Computed values

Task: estimate the HSE06 + spin-orbit coupling result for electrons in Sr3MoO6 (P21/c).
Answer: thermoelectric power (TEP) at 900 K with doping of 1e+18 per cubic centimetre -743 uV/K, thermoelectric power (TEP) at 900 K with doping of 1e+19 per cubic centimetre -545 uV/K, thermoelectric power (TEP) at 900 K with doping of 1e+20 per cubic centimetre -349 uV/K and thermoelectric power (TEP) at 900 K with doping of 1e+21 per cubic centimetre -165 uV/K

Task: estimate the HSE06 + spin-orbit coupling result for n-type carriers in AgVF6 (C2/m) (remark: The electrons are so heavy that they may hop rather than move in bands, which the calculation assumes).
Answer: thermoelectric power (TEP) at 900 K with doping of 1e+18 per cubic centimetre -875 uV/K, thermoelectric power (TEP) at 900 K with doping of 1e+19 per cubic centimetre -677 uV/K, thermoelectric power (TEP) at 900 K with doping of 1e+20 per cubic centimetre -478 uV/K and thermoelectric power (TEP) at 900 K with doping of 1e+21 per cubic centimetre -280 uV/K

Task: estimate the r²SCAN + spin-orbit coupling result for electrons in ZnBeS2 (P-4m2).
Answer: thermoelectric power (TEP) at 900 K with doping of 1e+18 per cubic centimetre -642 uV/K, thermoelectric power (TEP) at 900 K with doping of 1e+19 per cubic centimetre -445 uV/K, thermoelectric power (TEP) at 900 K with doping of 1e+20 per cubic centimetre -255 uV/K and thermoelectric power (TEP) at 900 K with doping of 1e+21 per cubic centimetre -106 uV/K

Q: What does HSE06 + spin-orbit coupling give for hole carriers in lanthanum disulfide (Pnma)?
A: The thermoelectric power (TEP) at 900 K with doping of 1e+18 per cubic centimetre is 693 uV/K, the thermoelectric power (TEP) at 900 K with doping of 1e+19 per cubic centimetre is 497 uV/K, the thermoelectric power (TEP) at 900 K with doping of 1e+20 per cubic centimetre is 299 uV/K and the thermoelectric power (TEP) at 900 K with doping of 1e+21 per cubic centimetre is 106 uV/K.

Q: What does r²SCAN + spin-orbit coupling give for n-type carriers in lithium indium diphosphate (P21)?
A: The thermoelectric power (TEP) at 900 K with doping of 1e+18 per cubic centimetre is -560 uV/K, the thermoelectric power (TEP) at 900 K with doping of 1e+19 per cubic centimetre is -363 uV/K and the thermoelectric power (TEP) at 900 K with doping of 1e+20 per cubic centimetre is -178 uV/K.

Q: What does r²SCAN + spin-orbit coupling give for hole carriers in BaRh2Ge2 (I4/mmm) (remark: The undoped crystal's own electrons and holes change the coefficient by 10 μV/K or more up to 10²¹ per cm³ at 300 K, up to 10²¹ at 600 K and up to 10²¹ at 900 K, and the second set's often at heavier doping and lower temperature too. Those values, of which some even have their sign reversed, hang on the overlap, and on giving electrons and holes the same relaxation time. HSE06 gives these bands no gap)?
A: The thermoelectric power (TEP) at 900 K with doping of 1e+18 per cubic centimetre is -5 uV/K, the thermoelectric power (TEP) at 900 K with doping of 1e+19 per cubic centimetre is -4 uV/K, the thermoelectric power (TEP) at 900 K with doping of 1e+20 per cubic centimetre is -4 uV/K and the thermoelectric power (TEP) at 900 K with doping of 1e+21 per cubic centimetre is 2 uV/K.

Task: estimate the r²SCAN + spin-orbit coupling result for hole carriers in magnesium hafnate (R3c).
Answer: thermoelectric power (TEP) at 900 K with doping of 1e+18 per cubic centimetre 896 uV/K, thermoelectric power (TEP) at 900 K with doping of 1e+19 per cubic centimetre 698 uV/K, thermoelectric power (TEP) at 900 K with doping of 1e+20 per cubic centimetre 500 uV/K and thermoelectric power (TEP) at 900 K with doping of 1e+21 per cubic centimetre 303 uV/K

Task: estimate the HSE06 + spin-orbit coupling result for hole carriers in Sr6CaSn(BO3)6 (R-3) (remark: The holes are so heavy that they may hop rather than move in bands, which the calculation assumes).
Answer: thermoelectric power (TEP) at 900 K with doping of 1e+18 per cubic centimetre 866 uV/K, thermoelectric power (TEP) at 900 K with doping of 1e+19 per cubic centimetre 668 uV/K, thermoelectric power (TEP) at 900 K with doping of 1e+20 per cubic centimetre 469 uV/K and thermoelectric power (TEP) at 900 K with doping of 1e+21 per cubic centimetre 270 uV/K

Task: estimate the r²SCAN + spin-orbit coupling result for n-type carriers in pectolite (NaCa2Si3O8(OH)).
Answer: thermoelectric power (TEP) at 900 K with doping of 1e+18 per cubic centimetre -542 uV/K, thermoelectric power (TEP) at 900 K with doping of 1e+19 per cubic centimetre -346 uV/K and thermoelectric power (TEP) at 900 K with doping of 1e+20 per cubic centimetre -163 uV/K

Q: What does HSE06 give for electrons in Nd2O2S (P-3m1)?
A: The thermoelectric power (TEP) at 900 K with doping of 1e+18 per cubic centimetre is -643 uV/K, the thermoelectric power (TEP) at 900 K with doping of 1e+19 per cubic centimetre is -445 uV/K, the thermoelectric power (TEP) at 900 K with doping of 1e+20 per cubic centimetre is -253 uV/K and the thermoelectric power (TEP) at 900 K with doping of 1e+21 per cubic centimetre is -102 uV/K.

Q: What does r²SCAN + spin-orbit coupling give for n-type carriers in BaVN2 (Cmce) (remark: The undoped crystal's own electrons and holes change the coefficient by 10 μV/K or more up to 10¹⁸ per cm³ at 300 K, up to 10²⁰ at 600 K and up to 10²¹ at 900 K, and the second set's often at heavier doping and lower temperature too. Those values hang on the gap, and on giving electrons and holes the same relaxation time. r2SCAN usually makes a gap too narrow)?
A: The thermoelectric power (TEP) at 900 K with doping of 1e+18 per cubic centimetre is -114 uV/K, the thermoelectric power (TEP) at 900 K with doping of 1e+19 per cubic centimetre is -121 uV/K, the thermoelectric power (TEP) at 900 K with doping of 1e+20 per cubic centimetre is -181 uV/K and the thermoelectric power (TEP) at 900 K with doping of 1e+21 per cubic centimetre is -217 uV/K.

Q: What does r²SCAN + spin-orbit coupling give for electrons in SrCdBi2 (I4/mmm) (remark: The undoped crystal's own electrons and holes change the coefficient by 10 μV/K or more up to 10²⁰ per cm³ at 300 K, up to 10²⁰ at 600 K and up to 10²¹ at 900 K, and the second set's often at heavier doping and lower temperature too. Those values hang on the overlap, and on giving electrons and holes the same relaxation time. r2SCAN can close a real gap. HSE06 gives these bands no gap)?
A: The thermoelectric power (TEP) at 900 K with doping of 1e+18 per cubic centimetre is -75 uV/K, the thermoelectric power (TEP) at 900 K with doping of 1e+19 per cubic centimetre is -76 uV/K, the thermoelectric power (TEP) at 900 K with doping of 1e+20 per cubic centimetre is -76 uV/K and the thermoelectric power (TEP) at 900 K with doping of 1e+21 per cubic centimetre is -44 uV/K.

Task: estimate the r²SCAN + spin-orbit coupling result for hole carriers in rubidium trisulfide (Cmc21).
Answer: thermoelectric power (TEP) at 900 K with doping of 1e+18 per cubic centimetre 770 uV/K, thermoelectric power (TEP) at 900 K with doping of 1e+19 per cubic centimetre 581 uV/K, thermoelectric power (TEP) at 900 K with doping of 1e+20 per cubic centimetre 382 uV/K and thermoelectric power (TEP) at 900 K with doping of 1e+21 per cubic centimetre 181 uV/K

Q: What does r²SCAN + spin-orbit coupling give for hole carriers in Cs2HgSe2 (Pbam)?
A: The thermoelectric power (TEP) at 900 K with doping of 1e+18 per cubic centimetre is 792 uV/K, the thermoelectric power (TEP) at 900 K with doping of 1e+19 per cubic centimetre is 594 uV/K, the thermoelectric power (TEP) at 900 K with doping of 1e+20 per cubic centimetre is 396 uV/K and the thermoelectric power (TEP) at 900 K with doping of 1e+21 per cubic centimetre is 200 uV/K.

Task: estimate the r²SCAN + spin-orbit coupling result for hole carriers in ordered Ba0.2Ca0.8Te (C2/m).
Answer: thermoelectric power (TEP) at 900 K with doping of 1e+19 per cubic centimetre 407 uV/K, thermoelectric power (TEP) at 900 K with doping of 1e+20 per cubic centimetre 217 uV/K and thermoelectric power (TEP) at 900 K with doping of 1e+21 per cubic centimetre 68 uV/K

Task: estimate the HSE06 + spin-orbit coupling result for hole carriers in barium tungstate (Cmcm).
Answer: thermoelectric power (TEP) at 900 K with doping of 1e+18 per cubic centimetre 874 uV/K, thermoelectric power (TEP) at 900 K with doping of 1e+19 per cubic centimetre 676 uV/K, thermoelectric power (TEP) at 900 K with doping of 1e+20 per cubic centimetre 478 uV/K and thermoelectric power (TEP) at 900 K with doping of 1e+21 per cubic centimetre 280 uV/K

Task: estimate the r²SCAN + spin-orbit coupling result for n-type carriers in Te4O9 (R-3).
Answer: thermoelectric power (TEP) at 900 K with doping of 1e+18 per cubic centimetre -656 uV/K, thermoelectric power (TEP) at 900 K with doping of 1e+19 per cubic centimetre -458 uV/K, thermoelectric power (TEP) at 900 K with doping of 1e+20 per cubic centimetre -263 uV/K and thermoelectric power (TEP) at 900 K with doping of 1e+21 per cubic centimetre -86 uV/K

Task: estimate the HSE06 + spin-orbit coupling result for n-type carriers in gallium monoxide (P41212).
Answer: thermoelectric power (TEP) at 900 K with doping of 1e+18 per cubic centimetre -769 uV/K, thermoelectric power (TEP) at 900 K with doping of 1e+19 per cubic centimetre -571 uV/K, thermoelectric power (TEP) at 900 K with doping of 1e+20 per cubic centimetre -374 uV/K and thermoelectric power (TEP) at 900 K with doping of 1e+21 per cubic centimetre -187 uV/K

Task: estimate the HSE06 + spin-orbit coupling result for n-type carriers in SrTe2F10 (C2/c).
Answer: thermoelectric power (TEP) at 900 K with doping of 1e+18 per cubic centimetre -712 uV/K, thermoelectric power (TEP) at 900 K with doping of 1e+19 per cubic centimetre -514 uV/K, thermoelectric power (TEP) at 900 K with doping of 1e+20 per cubic centimetre -316 uV/K and thermoelectric power (TEP) at 900 K with doping of 1e+21 per cubic centimetre -126 uV/K

Q: What does r²SCAN + spin-orbit coupling give for electrons in CuPN2 (I-42d)?
A: The thermoelectric power (TEP) at 900 K with doping of 1e+18 per cubic centimetre is -538 uV/K, the thermoelectric power (TEP) at 900 K with doping of 1e+19 per cubic centimetre is -342 uV/K and the thermoelectric power (TEP) at 900 K with doping of 1e+20 per cubic centimetre is -168 uV/K.

Q: What does r²SCAN + spin-orbit coupling give for n-type carriers in BaSrMgWO6 (F-43m)?
A: The thermoelectric power (TEP) at 900 K with doping of 1e+18 per cubic centimetre is -795 uV/K, the thermoelectric power (TEP) at 900 K with doping of 1e+19 per cubic centimetre is -597 uV/K, the thermoelectric power (TEP) at 900 K with doping of 1e+20 per cubic centimetre is -399 uV/K and the thermoelectric power (TEP) at 900 K with doping of 1e+21 per cubic centimetre is -204 uV/K.

Q: What does r²SCAN + spin-orbit coupling give for hole carriers in lutetium scandate (P63/mmc)?
A: The thermoelectric power (TEP) at 900 K with doping of 1e+18 per cubic centimetre is 818 uV/K, the thermoelectric power (TEP) at 900 K with doping of 1e+19 per cubic centimetre is 619 uV/K, the thermoelectric power (TEP) at 900 K with doping of 1e+20 per cubic centimetre is 422 uV/K and the thermoelectric power (TEP) at 900 K with doping of 1e+21 per cubic centimetre is 235 uV/K.

Task: estimate the r²SCAN + spin-orbit coupling result for n-type carriers in trigonal dysprosium trihydride (remark: The undoped crystal's own electrons and holes change the coefficient by 10 μV/K or more up to 10¹⁹ per cm³ at 300 K, up to 10²⁰ at 600 K and up to 10²⁰ at 900 K, and the second set's often at heavier doping and lower temperature too. Those values, of which some even have their sign reversed, hang on the gap, and on giving electrons and holes the same relaxation time. r2SCAN can close a real gap. In the DFT code and without spin-orbit coupling, HSE06 gives these bands a gap of 0.22 eV).
Answer: thermoelectric power (TEP) at 900 K with doping of 1e+18 per cubic centimetre 11 uV/K, thermoelectric power (TEP) at 900 K with doping of 1e+19 per cubic centimetre -10 uV/K and thermoelectric power (TEP) at 900 K with doping of 1e+20 per cubic centimetre -111 uV/K

Q: What does r²SCAN + spin-orbit coupling give for hole carriers in ordered Mg0.5Zn0.5Te (Pmn21)?
A: The thermoelectric power (TEP) at 900 K with doping of 1e+18 per cubic centimetre is 651 uV/K, the thermoelectric power (TEP) at 900 K with doping of 1e+19 per cubic centimetre is 453 uV/K, the thermoelectric power (TEP) at 900 K with doping of 1e+20 per cubic centimetre is 260 uV/K and the thermoelectric power (TEP) at 900 K with doping of 1e+21 per cubic centimetre is 97 uV/K.

Q: What does HSE06 + spin-orbit coupling give for n-type carriers in scandium tantalate (P21/c)?
A: The thermoelectric power (TEP) at 900 K with doping of 1e+18 per cubic centimetre is -661 uV/K, the thermoelectric power (TEP) at 900 K with doping of 1e+19 per cubic centimetre is -463 uV/K, the thermoelectric power (TEP) at 900 K with doping of 1e+20 per cubic centimetre is -268 uV/K and the thermoelectric power (TEP) at 900 K with doping of 1e+21 per cubic centimetre is -90 uV/K.

Task: estimate the HSE06 + spin-orbit coupling result for hole carriers in ordered In0.5Al0.5O (R-3m).
Answer: thermoelectric power (TEP) at 900 K with doping of 1e+18 per cubic centimetre 112 uV/K, thermoelectric power (TEP) at 900 K with doping of 1e+19 per cubic centimetre 187 uV/K and thermoelectric power (TEP) at 900 K with doping of 1e+20 per cubic centimetre 92 uV/K

Task: estimate the HSE06 + spin-orbit coupling result for hole carriers in In2Se2S (I41md).
Answer: thermoelectric power (TEP) at 900 K with doping of 1e+18 per cubic centimetre 716 uV/K, thermoelectric power (TEP) at 900 K with doping of 1e+19 per cubic centimetre 518 uV/K, thermoelectric power (TEP) at 900 K with doping of 1e+20 per cubic centimetre 324 uV/K and thermoelectric power (TEP) at 900 K with doping of 1e+21 per cubic centimetre 142 uV/K

Task: estimate the r²SCAN + spin-orbit coupling result for hole carriers in Sc3RhC4 (C2/m) (remark: The undoped crystal's own electrons and holes change the coefficient by 10 μV/K or more up to 10²¹ per cm³ at 300 K, up to 10²¹ at 600 K and up to 10²¹ at 900 K, and the second set's often at heavier doping and lower temperature too. Those values hang on the overlap, and on giving electrons and holes the same relaxation time. r2SCAN can close a real gap).
Answer: thermoelectric power (TEP) at 900 K with doping of 1e+18 per cubic centimetre 20 uV/K, thermoelectric power (TEP) at 900 K with doping of 1e+19 per cubic centimetre 20 uV/K, thermoelectric power (TEP) at 900 K with doping of 1e+20 per cubic centimetre 22 uV/K and thermoelectric power (TEP) at 900 K with doping of 1e+21 per cubic centimetre 37 uV/K

Q: What does HSE06 + spin-orbit coupling give for n-type carriers in Li3Zn2Sn4 (P63/mmc)?
A: The thermoelectric power (TEP) at 900 K with doping of 1e+18 per cubic centimetre is 22 uV/K, the thermoelectric power (TEP) at 900 K with doping of 1e+19 per cubic centimetre is 22 uV/K, the thermoelectric power (TEP) at 900 K with doping of 1e+20 per cubic centimetre is 21 uV/K and the thermoelectric power (TEP) at 900 K with doping of 1e+21 per cubic centimetre is 20 uV/K.

Task: estimate the r²SCAN + spin-orbit coupling result for n-type carriers in C10H14CdN4O4 (P-1).
Answer: thermoelectric power (TEP) at 900 K with doping of 1e+18 per cubic centimetre -772 uV/K, thermoelectric power (TEP) at 900 K with doping of 1e+19 per cubic centimetre -574 uV/K, thermoelectric power (TEP) at 900 K with doping of 1e+20 per cubic centimetre -375 uV/K and thermoelectric power (TEP) at 900 K with doping of 1e+21 per cubic centimetre -177 uV/K

Task: estimate the r²SCAN + spin-orbit coupling result for hole carriers in AgPSe (Pnma) (remark: The undoped crystal's own electrons and holes change the coefficient by 10 μV/K or more up to 10²⁰ per cm³ at 300 K, up to 10²⁰ at 600 K and up to 10²¹ at 900 K, and the second set's often at heavier doping and lower temperature too. Those values, of which some even have their sign reversed, hang on the overlap, and on giving electrons and holes the same relaxation time. r2SCAN can close a real gap).
Answer: thermoelectric power (TEP) at 900 K with doping of 1e+18 per cubic centimetre -38 uV/K, thermoelectric power (TEP) at 900 K with doping of 1e+19 per cubic centimetre -37 uV/K, thermoelectric power (TEP) at 900 K with doping of 1e+20 per cubic centimetre -28 uV/K and thermoelectric power (TEP) at 900 K with doping of 1e+21 per cubic centimetre 45 uV/K

Task: estimate the HSE06 + spin-orbit coupling result for hole carriers in calcium selenite (P21/c).
Answer: thermoelectric power (TEP) at 900 K with doping of 1e+18 per cubic centimetre 831 uV/K, thermoelectric power (TEP) at 900 K with doping of 1e+19 per cubic centimetre 632 uV/K, thermoelectric power (TEP) at 900 K with doping of 1e+20 per cubic centimetre 434 uV/K and thermoelectric power (TEP) at 900 K with doping of 1e+21 per cubic centimetre 233 uV/K